Q: What does PBEsol+DMFT give for FeGa$_6$Ge$_2$ (iron gallium germanide) (P-62m)?
A: The Sommerfeld coefficient is 8.811 mJ/(mol K²).

Task: estimate the DFT (r2SCAN) result for intermetallic Ca$_3$Ni$_4$Ga$_4$ (I-43m).
Answer: E$_{hull}$ 0.0 meV/atom, cohesive energy per atom 3.80 eV atom⁻¹, Fermi-level density of states 0.40 per eV per atom, Sommerfeld parameter γ from the bare DOS at E$_F$ 10.2 mJ/(mol K²) and calculated density 5.35 g/cm3

Q: What does DFT (r2SCAN) give for intermetallic Ti$_9$Ta$_4$Al$_{11}$ (Cmmm)?
A: The E$_{hull}$ is 69 meV/atom, the cohesive energy per atom is 5.07 eV atom⁻¹, the Fermi-level density of states is 0.53 per eV per atom, the Sommerfeld parameter γ from the bare DOS at E$_F$ is 30.0 mJ/(mol K²), the calculated density is 6.11 g/cm3 and the ΔH$_f$ (incl. SOC) is -0.338 eV atom⁻¹.

Task: estimate the PBEsol+DMFT result for intermetallic Ni$_2$CuIn$_2$ (P-3m1).
Answer: Sommerfeld coefficient 8.240 mJ/(mol K²)

Task: estimate the DFT (r2SCAN) result for Zr4CuSi (P4/mcc).
Answer: E$_{hull}$ 38 meV/atom, cohesive energy per atom 5.66 eV atom⁻¹, Fermi-level density of states 1.00 per eV per atom, Sommerfeld parameter γ from the bare DOS at E$_F$ 14.16 mJ/(mol K²) and calculated density 6.55 g/cm3

Q: What does DFT (r2SCAN) give for intermetallic ZnIn$_3$ (P4/mmm)?
A: The E$_{hull}$ is 75 meV/atom, the cohesive energy per atom is 2.10 eV atom⁻¹, the Fermi-level density of states is 0.37 per eV per atom, the Sommerfeld parameter γ from the bare DOS at E$_F$ is 3.44 mJ/(mol K²) and the calculated density is 7.31 g/cm3.

Q: What does DFT (r2SCAN) give for BaPtRhO6 (P312)?
A: The C$_V$,m at 50 K is 36.9 J/(mol K), the C$_V$,m at 100 K is 75.6 J/(mol K), the C$_V$,m at 200 K is 136.8 J/(mol K), the C$_V$,m at 298 K is 172.8 J/(mol K), the C$_V$,m at 600 K is 208.8 J/(mol K) and the C$_V$,m at 1000 K is 218.7 J/(mol K).

Q: What does DFT (r2SCAN) give for intermetallic Fe$_3$RuAl$_8$ (Immm)?
A: The mean coefficient of linear thermal expansion at T = 300 K is 8.123 ×10⁻⁶ K⁻¹, the overall Grueneisen parameter (T = 300 K) is 1.511, the heat capacity C$_p$ at 300 K is 254.5 J/(mol K) and the standard entropy at 298.15 K is 238.2 J/(mol K).

Task: estimate the PBEsol+DMFT result for the (010) MnBSi surface (P2$_1$/m) (thickness t = 5.7 Å).
Answer: Sommerfeld coefficient 12.063 mJ/(mol K²)

Q: What does PBEsol+DMFT give for VNi$_2$Ge (vanadium nickel germanide) (I4/mmm)?
A: The Sommerfeld coefficient is 19.804 mJ/(mol K²).

Task: estimate the PBEsol+DMFT result for TaFeP (tantalum iron phosphide) (Pnma).
Answer: Sommerfeld coefficient 2.097 mJ/(mol K²)

Q: What does DFT (r2SCAN) give for FeCo2Ga3 (P4/mmm)?
A: The E$_{hull}$ is 86 meV/atom, the cohesive energy per atom is 3.90 eV atom⁻¹, the Fermi-level density of states is 0.26 per eV per atom, the Sommerfeld parameter γ from the bare DOS at E$_F$ is 3.72 mJ/(mol K²) and the calculated density is 8.80 g/cm3.

Q: What does DFT (r2SCAN) give for hafnium(IV) nitride (Hf3N4) (Fd-3m)?
A: The phonon entropy S$_{ph}$(50 K) is 11.9 J/(mol K), the phonon entropy S$_{ph}$(100 K) is 41.3 J/(mol K), the phonon entropy S$_{ph}$(200 K) is 97.3 J/(mol K), the phonon entropy S$_{ph}$(298 K) is 144.9 J/(mol K), the phonon entropy S$_{ph}$(600 K) is 249.2 J/(mol K) and the phonon entropy S$_{ph}$(1000 K) is 333.9 J/(mol K).

Q: What does r²SCAN+rVV10, harmonic, at constant volume give for Hf$_2$BeGeTe (P-6m2) (element: Ge)?
A: The lattice specific heat at 298 K in the harmonic approximation (r2SCAN) is 110.0 J/(mol K).

Q: What does DFT (r2SCAN) give for Ca$_2$PbOsO$_6$ (calcium lead osmium oxide) (R3)?
A: The E$_{hull}$ is 65 meV/atom, the cohesive energy per atom is 5.23 eV atom⁻¹, the Fermi-level density of states is 0.38 per eV per atom, the Sommerfeld parameter γ from the bare DOS at E$_F$ is 8.9 mJ/(mol K²), the calculated density is 6.61 g/cm3 and the ΔH$_f$ (incl. SOC) is -1.997 eV atom⁻¹.

Task: estimate the PBEsol+DMFT result for a (100) surface slab of intermetallic Co$_3$Pt$_4$Ni$_2$ (~8 Å thick, indexed on the ordered crystal's axes).
Answer: Sommerfeld coefficient 200.70 mJ/(mol K²)